Calculated properties

[r2SCAN+rVV10] PbO (space group P63mc), sheet, 2 layers: harmonic average of the effective mass of holes over crystal directions = 2.872 m0
[r2SCAN+rVV10] rhombohedral Mn3 Se8 V1 (space group R-3m): monolayer work function = 5.43 eV, monolayer total magnetic moment = 10.06 μB per formula unit, geometric thickness of one layer (without vdW radii) = 2.89 Å, layer strain upon isolation from the bulk = -0.4 %, interlayer d-spacing of the bulk = 6.00 Å, shortest interatomic distance between layers = 3.72 Å
[r2SCAN] rhombohedral N8 Na4 Np1 U3 (space group R-3m): electron DOS effective mass = 11 m0, effective DOS Nc (T = 300 K) = 9.1e+20 cm⁻³, energy of the next same-spin conduction band above the lowest conduction band = 0.19 eV, E_CBM(opposite spin) − E_CBM = 0.16 eV, mh = 8.0 m0, valence band DOS mass = 6.3 m0
[r2SCAN] tetragonal Al5 Ni4 Ta1 (space group P4/mmm): mean atomic volume = 12.7 Å³ per atom
[HSE06+SOC] monoclinic Ba8 O14 Pt1 Si2 (space group C2/m), electrons in the conduction band: 600 K Seebeck coefficient when doped to 1e+18 carriers per cubic centimeter = -727 uV/K, 600 K Seebeck coefficient when doped to 1e+19 carriers per cubic centimeter = -529 uV/K, 600 K Seebeck coefficient when doped to 1e+20 carriers per cubic centimeter = -329 uV/K, 600 K Seebeck coefficient when doped to 1e+21 carriers per cubic centimeter = -116 uV/K
[r2SCAN] orthorhombic In6 Y5 (space group Immm): reflectivity (450 nm) = 58 %, reflectivity (550 nm) = 55 %, reflectivity (633 nm) = 54 %, reflectivity (650 nm) = 54 %
[HSE06] BaIrF6 (space group R-3): high-frequency dielectric constant ε∞ = 2.60, optical index n = 1.61, refractive index anisotropy (Δn) = 0.062, sub-bandgap reflectance = 0.055, electronic polarizability αe = 9.49 Å³ per formula unit
[r2SCAN+rVV10] K2S2 (space group P63/mmc): energy above the ground-state hull = 8 meV atom⁻¹, energy of cohesion = 3.11 eV atom⁻¹, ρ_calc = 2.03 g/cm3 [lab value: K2S2 (P-62m): density 1.973 g/cm³]
[PET-OMAD-S (machine-learned potential)] tetragonal ordered AlAs0.5Sb0.5 (space group P-4m2), (001) biaxial strain, ε = -2.4%: wavenumber of the lowest-lying optical phonon at the Brillouin zone centre (negative if imaginary) = 73.51 1/cm, orientation-averaged phonon thermal conductivity at 300 K = 35.41 W/mK, κ_lat ⊥ c at 300 K = 35.92 W/mK, lattice thermal conductivity κL along c at 300 K = 34.41 W/mK, average lattice thermal conductivity of the isotopically pure crystal at 300 K = 35.98 W/mK
[r2SCAN] rhombohedral Ag2 Ga2 Mg1 (space group R-3m): nearest-neighbour Ga–Ga distance = 2.68 Å, Ag–Ga nearest-neighbor distance = 2.71 Å, Mg–Ga nearest-neighbor distance = 2.86 Å
[r2SCAN+rVV10] KAgCl4 (space group C2/c): Bader partial charge averaged over K sites = 0.88 e, Bader partial charge averaged over Ag sites = 0.92 e, Bader partial charge averaged over Cl sites = -0.45 e
[r2SCAN] Ag2CdVTe4 (space group I-42m), -1.5% uniaxial strain along [001] (remark: without LO-TO splitting): highest Γ-point phonon frequency = 263 1/cm
[PET-OMat-S (machine-learned potential)] tetragonal Ba5 In1 (space group P4/mmm), under uniaxial strain of +2% in the [100] direction: strain energy = 1.223 meV atom⁻¹, uniaxial stress (tension positive) = 0.342 GPa
[PBEsol+U] tetragonal In2 Nb1 O8 V1 (space group I-4) (remark: doubtful): electron effective mass = 1.12 m0
[r2SCAN] monoclinic F7 Ge1 Yb1 (space group P21): magnetic moment on the ytterbium atom = 0.97 μB
[r2SCAN] tetragonal Ag2 Sc1 Zr1 (space group P4mm): mean atomic volume = 20.0 Å³ per atom
[r2SCAN] Ti2CrRh (space group P4/mmm) (remark: the magnetic order is undecided): magnetic moment = 0.21 μB/atom
[r2SCAN+U] Ca3ZnMnO6 (space group R-3c): mean atomic volume = 11.6 Å³ per atom
[r2SCAN+rVV10] monoclinic Cs1 Na1 S2 Zn1 (space group C2/c) (remark: elastically unstable): elastic tensor component C46 = 10.4 GPa
[HSE06+SOC] Ca4GeS5 (space group I4), electrons: 900 K Seebeck coefficient when doped to 1e+18 carriers per cubic centimeter = -660 uV/K, 900 K Seebeck coefficient when doped to 1e+19 carriers per cubic centimeter = -463 uV/K, 900 K Seebeck coefficient when doped to 1e+20 carriers per cubic centimeter = -271 uV/K, 900 K Seebeck coefficient when doped to 1e+21 carriers per cubic centimeter = -120 uV/K
[r2SCAN] orthorhombic Au1 Ca1 Ga1 Mg1 (space group Amm2): CIELAB lightness L* = 79, CIE a* = 0.00, CIE 1976 b* coordinate = -6, CIELAB chroma C* = 6
[r2SCAN+U+rVV10] trigonal molybdenum trichloride (MoCl3) (space group P-31c), at a temperature of 300 K: size of cubic forces relative to harmonic forces in per cent for classical thermal motion = 18, percent 4-phonon contribution to τ⁻¹ of heat-carrying phonons = 12
[r2SCAN+U] trigonal Al1 F6 Fe1 (space group P-31c): mean atomic volume = 11.0 Å³ per atom
[PBEsol] Zr2AlIn (space group Pmmm): wavenumber of the lowest-lying optical phonon at the Brillouin zone centre (negative if imaginary) = 102.5 1/cm, EPC constant λ = 0.483, mean free path of electrons at 300 K = 5.481 nm